compound	symmetry	functional	remark	result	experiment
monoclinic Cs6HgBr5	#12	HSE06	-	max abs(m) in Hg atomic spheres 0.25 μ_B	-
orthorhombic Ca2LaVN4	#31	r2SCAN	-	abs(C_Q) for La 14.2 MHz; frequency of the uppermost La NQR line 2.86 MHz; principal component of the electric field gradient at the vanadium site 3.47 ×10²¹ V/m²; quadrupole asymmetry parameter for vanadium 0.28; abs(C_Q) for V 4.36 MHz; frequency of the uppermost V NQR line 0.927 MHz	-
hexagonal Zr3NiIrAuAl3	#174	r2SCAN	-	zirconium 4d occupation number per atom 3.0; E_F-referenced center of mass of the occupied Zr 4d partial DOS -2.67 eV; nickel 3d occupation number per atom 8.9; E_F-referenced center of mass of the occupied Ni 3d partial DOS -2.43 eV; iridium 5d occupation number per atom 7.9; E_F-referenced center of mass of the occupied Ir 5d partial DOS -3.53 eV	-
rhombohedral Nd4Ge3S12	#161	HSE06	4f levels left out	calculated E_g (direct) 3.00 eV	band gap = 2.62 eV (trigonal)